Calculated properties

crystal  space group  method  unit cell volume (24 atoms) [Å³]
TeO2 (tellurium(IV) oxide)  Fdd2, orthorhombic  PET-OMAD-S (machine-learned potential)  370.5